Simulation summary

Calculations on FePSe (P2_1/c, #14) (uniaxially strained by +0.75% along [001]) with DFT-r2SCAN yield an energy relative to the unstrained cell of 0.822 meV/atom and a uniaxial stress, positive in tension of 2.543 GPa. Calculations on C12H16N6Zn (Fddd, #70) with r2SCAN+rVV10 yield a mean phonon frequency (Zn) of 180 cm-1, a mean phonon frequency (C) of 834 cm-1, a mean phonon frequency (N) of 610 cm-1 and a mean phonon frequency (H) of 1658 cm-1. Calculations on MgTiO(BO3) (Pmc2_1, #26) with r2SCAN+U yield an energy above hull of 0.0 meV/atom and a density of 3.52 g/cm³. Calculations on cadmium metaphosphate (C2/c, #15) with DFT-r2SCAN yield a bulk modulus of 50 GPa. Calculations on C16H8Br2N2 (Cc, #9) with r2SCAN+rVV10 yield an energy above hull of 397 meV/atom, a cohesive energy of 5.38 eV/atom and a density of 1.94 g/cm³. Calculations on SnGe2Cl6 (C2/c) with r2SCAN+rVV10 yield a calculated band gap of 3.08 eV. Calculations on holmium digallide (0001) (P6/mmm, #191) (top layer Ho, then 2 Ga) with DFT-r2SCAN yield a work function of 3.60 eV. With r2SCAN+U, we obtain for KCeP4O12 (P2_1, #4) an electrons per atom (filled shells, K 3p) of 6.0, a band centre from the valence band top (filled shells, K 3p) of -13.49 eV, an electrons per atom (filled shells, Ce 5d) of 1.0, a band centre from the valence band top (filled shells, Ce 5d) of -6.22 eV, an electrons per atom (filled shells, Ce 4f) of 1.2 and a band centre from the valence band top (filled shells, Ce 4f) of -0.20 eV. With DFT-r2SCAN, we obtain for a neutral O vacancy in Sr4CaO5 (I4/m) (site 2b at 0 0 0.5, O-rich) a unrelaxed formation energy of 7.05 eV and a change of net moment of 0.0 μB. Calculations on ZnInON (Pca2_1, #29) with r2SCAN + SOC yield a valence spin splitting of 0.00 meV, a valence spin splitting coefficient α of 0.09 eV Å and a conduction spin splitting of 0.00 meV. With r2SCAN+rVV10, we obtain for TeS7 (P2_1/c, #14) a bulk modulus of 10 GPa. Calculations on CaZnSnO4 (Imma, #74) with DFT-r2SCAN yield a formation energy of -2.16 eV per atom. Calculations on Nb14IrPt (Cmmm, #65) with DFT-r2SCAN yield an electrons per atom (filled shells, Nb 4d) of 4.2, a band centre from the Fermi level (filled shells, Nb 4d) of -1.87 eV, an electrons per atom (filled shells, Ir 5d) of 7.8, a band centre from the Fermi level (filled shells, Ir 5d) of -3.51 eV, an electrons per atom (filled shells, Pt 5d) of 8.7 and a band centre from the Fermi level (filled shells, Pt 5d) of -4.37 eV. Calculations on Cs2Pt3Se4 (Fmmm, #69) with DFT-r2SCAN yield a r2SCAN gap without the coupling of 1.47 eV. Calculations on La2NTeF (I-4m2, #119) with DFT-r2SCAN yield an elastic constant (C11) of 148 GPa, an elastic constant (C12) of 34.1 GPa, an elastic constant (C13) of 37.5 GPa, an elastic constant (C33) of 102 GPa, an elastic constant (C44) of 18.3 GPa and an elastic constant (C66) of 42.4 GPa. With DFT-r2SCAN, we obtain for Ba2CuZn6Ga (R-3m, #166) a unscreened plasma energy of free electrons of 3.20 eV, a least unscreened plasma energy over polarisations of 2.93 eV, a lowest plasmon of 10.46 eV, a plasmonic quality −ε1/ε2 at 633 nm of 0.32, a sunlight absorbed by an opaque piece of 37 % and a daylight through a 10 nm film of 22 %.